Simulation summary

DFT (r2SCAN) predicts that Gd2O7Pd2 pyrochlore has a gadolinium 5d occupation number per atom of 1.1, a Gd 5d-band center vs. VBM (occupied states) of -3.16 eV, a gadolinium 4f occupation number per atom of 7.1, a Gd 4f-band center vs. VBM (occupied states) of -2.52 eV, a palladium 4d occupation number per atom of 7.9 and a Pd 4d-band center vs. VBM (occupied states) of -3.53 eV.